Simulation summary

HfZr2TaN4 (space group P2/m, No. 10) / r²SCAN / per-atom electron population of the occupied N(2p) states: 4.1 / centroid of the occupied N 2p PDOS (EF = 0): -5.91 eV
CsBiCr2O8 (space group C2/m, No. 12) / r²SCAN / per-atom electron population of the occupied Cs(5p) states: 6.0 / occupied Cs 5p band center relative to the valence band maximum: -6.18 eV / per-atom electron population of the occupied Bi(6s) states: 1.7 / occupied Bi 6s band center relative to the valence band maximum: -7.77 eV / per-atom electron population of the occupied Bi(6p) states: 1.1 / occupied Bi 6p band center relative to the valence band maximum: -4.44 eV